DFT results

With DFT-r2SCAN, we obtain for Ga<sub>2</sub>MnRh (P4/mmm) a volume-normalised absorption cross-section of a small spherical particle in water over 400–700 nm of 16 μm²/μm³ and a volume-normalised absorption cross-section of a small spherical particle in water over 700–1350 nm of 6.6 μm²/μm³. Calculations on WRh8 (I4/mmm) with DFT-r2SCAN yield a principal component of the electric field gradient at the tungsten site of -2.09 ×10²¹ V/m² and an asymmetry parameter of the electric field gradient at W of 0.00. Calculations on Ir<sub>3</sub>Rh<sub>3</sub>Zr<sub>2</sub> (Pmmm) with DFT-r2SCAN yield a C44 of 179 GPa, a C55 of 179 GPa and a C66 of 185 GPa. With r2SCAN shifted to the HSE06 gap, we obtain for Cu2S (P43212) a calculated blueshift of the absorption onset from the bandgap of 0.19 eV, a lowest photon energy with direct absorption coefficient α<sub>dir</sub> ≥ 10 μm⁻¹ of 2.61 eV, a linear absorption coefficient (direct transitions, 589 nm) of 3.6 per μm and a limiting efficiency of a 0.5-micrometre-thick solar cell based on the direct absorption spectrum of 21.5 %. With DFT-r2SCAN, we obtain for AgCuNiSnTe<sub>4</sub> (I-4) an average volume per atom of 28.5 Å3/atom. Calculations on FeO<sub>6</sub>Pb<sub>2</sub>Ta (Pmm2) (-1% uniaxial strain along [001]) with LAK (remark: not the ground state) yield a net spin moment of 0.50 μ_B/atom. Calculations on Br<sub>8</sub>Hg<sub>3</sub>Mn (R-3m) with r2SCAN+U+rVV10 yield a principal component of the electric field gradient at the manganese site of 0.094 ×10²¹ V/m², an asymmetry parameter of the electric field gradient at Mn of 0.02, a size of the Mn NMR quadrupolar coupling C<sub>Q</sub> of 0.753 MHz and a position of the highest-frequency peak in the manganese NQR spectrum of 0.226 MHz. Calculations on F<sub>6</sub>FePt (R-3) with SCAN yield a density of states N(E) averaged over approximately E<sub>F</sub> ± 0.2 eV of 0.284 states/eV per atom, a spin polarization near E<sub>F</sub> of -100 % and a max. atomic spin moment m<sub>s</sub> of 4.005 μ_B. Calculations on La3Ta2N5Se2 (I4/mmm) with DFT-r2SCAN yield a C11 of 272 GPa, a C12 of 140 GPa, a C13 of 63.5 GPa, a C33 of 142 GPa, a C44 of 58.9 GPa and a C66 of 129 GPa. With DFT-r2SCAN, we obtain for YCuOSe (P4/nmm) (at 7.5 GPa) a lowest zone-centre optic mode frequency (negative when imaginary) of 78.78 cm-1, a direction-averaged optical dielectric constant of 7.099, a direction-averaged n(0) of 2.664 and a birefringence (n<sub>e</sub> − n<sub>o</sub>) of -0.188. Calculations on BeSb<sub>2</sub>Sn (I-42d) with r2SCAN+rVV10, harmonic yield a lowest phonon frequency at cell-doubling wave vectors from r2SCAN (negative values denote imaginary modes) of 46 cm-1, a highest zone-centre mode frequency from r²SCAN, neglecting LO–TO splitting of 492 cm-1, a minimum optical phonon frequency at q = 0 (r2SCAN, imaginary given as negative) of 59 cm-1, an average phonon frequency (r2SCAN) of 204 cm-1, a DFT-r2SCAN zero point energy of 38.0 meV atom⁻¹ and a r2SCAN ratio of the top to the bottom of the first phonon gap (1 if gapless) of 1.11. With DFT-r2SCAN, we obtain for Mo<sub>5</sub>V<sub>3</sub> (P4/mmm) (-1.5% biaxial strain in the (001) plane, other dimensions held) a lowest zone-centre optic mode frequency (negative when imaginary) of 72.32 cm-1. Calculations on NiIrO4 (Cmmm) with r2SCAN+U yield a volume-normalised absorption cross-section of a small spherical particle in water over 400–700 nm of 18 μm²/μm³ and a volume-normalised absorption cross-section of a small spherical particle in water over 700–1350 nm of 5.2 μm²/μm³. With HLE17, we obtain for the (11-20) surface of RbAlPH (P63mc) (7.9 Å film) a valence band maximum below the vacuum level of 4.30 eV. Calculations on AlN<sub>6</sub>Y<sub>5</sub> (Cmmm) with DFT-PBEsol yield a lowest zone-centre optic mode frequency (negative when imaginary) of -300.7 cm-1. Calculations on tetragonal CsPb2Br5 (I4/mcm) with revPBE+D3 yield an aggregate shear modulus of 9.33 GPa, a polycrystalline Young's modulus E of 23.1 GPa, a Poisson's ratio of a randomly oriented polycrystal of 0.237, a stiffness matrix element C11 of 32.6 GPa, a stiffness matrix element C12 of 19.4 GPa and a stiffness matrix element C13 of 7.6 GPa. With r2SCAN+rVV10, we obtain for C<sub>32</sub>H<sub>30</sub>Cu<sub>2</sub>N<sub>6</sub>O<sub>6</sub> (P-1) a calculated lowest direct bandgap of 1.84 eV. Calculations on IrNiSi (P4/nmm) with DFT-r2SCAN yield a stiffness matrix element C33 of 432.2 GPa, a stiffness matrix element C44 of 80.91 GPa, a Hill-averaged Poisson ratio of 0.359, a speed of sound (longitudinal, polycrystalline) of 5.409 km/s, a polycrystalline shear wave velocity of 2.536 km/s and a θ<sub>D</sub>^el of 368.3 K. With DFT-r2SCAN, we obtain for FeMo<sub>3</sub>S<sub>4</sub> (P-1) a net spin moment of 0.00 μ_B/atom. Calculations on Cu2Ti2GeO8 (C2/m) with HSE06, on the structure from r2SCAN+U yield a high-frequency relative permittivity of 4.59. Calculations on P6<sub>3</sub>/mmc Tl(10-10) on top of I-42m Cu<sub>2</sub>WS<sub>4</sub>(001) with r2SCAN+rVV10 (remark: this method failed a lab check: work of separation) yield an ideal work of separation of 0.39 J m-2. With DFT-r2SCAN, we obtain for AgAu<sub>5</sub> (P4/mmm) a 4d-projected local density of states at the Fermi level per eV per silver atom of 0.043 and a 5d-projected local density of states at the Fermi level per eV per gold atom of 0.083. With DFT-r2SCAN, we obtain for CaCo<sub>2</sub>O<sub>6</sub> (P-31m) (remark: without LO-TO splitting) an ω<sub>max</sub>(Γ) of 685 cm-1. With r2SCAN with HSE06 band edges, we obtain for interstitial H in antifluorite Na2S (Fm-3m) a zero-phonon line energy E<sub>ZPL</sub> for capture of a hole by the defect with charge 0 of 2.02 eV, an E<sub>rel</sub> (h⁺ capture at q = 0) of 1.68 eV, a mean phonon energy ħω for hole capture at q = 0 of 115 meV, a lower-bound Huang-Rhys factor for capture of a hole by the defect with charge 0 of 14.6 and a classical hole capture barrier from the configuration coordinate diagram (initial charge 0) of 0.02 eV. With DFT-r2SCAN, we obtain for CaPtGe2 (Cmcm) a real part of the dielectric function at 633 nm of 0.29 and an imaginary dielectric function ε<sub>2</sub>(633 nm) of 9.1. With r2SCAN+U, we obtain for GaMoF6 (R-3) (at 600 K) a κ<sub>lat</sub> (a axis) of 4.3 W/(m K), a κ<sub>L</sub>,b of 4.3 W/(m K) and a c-axis lattice thermal conductivity of 6.1 W/(m K). With r2SCAN+rVV10, we obtain for GaAlSb2 (R3m) an average volume per atom of 28.9 Å3/atom. Calculations on S on O's site in rutile GeO2 (P42/mnm) with r2SCAN with HSE06 band edges yield a (+1/0) level relative to the valence band maximum of 1.48 eV and a (+1/0) level's depth below the conduction band minimum of 2.26 eV. Calculations on Ba<sub>2</sub>Bi<sub>2</sub>OSr<sub>2</sub> (I4/mmm) with r2SCAN+rVV10 yield a mean on-site force constant Φ<sub>ii</sub> of Ba of 52 N/m, a mean on-site force constant Φ<sub>ii</sub> of Sr of 79 N/m, a mean on-site force constant Φ<sub>ii</sub> of Bi of 63 N/m and a mean on-site force constant Φ<sub>ii</sub> of O of 65 N/m. With RPBE, we obtain for CrO<sub>6</sub>Sc<sub>3</sub> (R-3) (remark: the highest of several in any direction) an ω<sub>LO</sub>(Γ) of 677 cm-1. Calculations on C<sub>18</sub>H<sub>30</sub>N<sub>12</sub>NiO<sub>8</sub>S<sub>6</sub> (P-1) with r2SCAN+rVV10 yield a hole effective mass along the a axis of 3.3 m0. Calculations on O<sub>6</sub>SbScZn<sub>2</sub> (R3) with DFT-r2SCAN yield a calculated smallest same-k valence-to-conduction gap with SOC of 3.34 eV.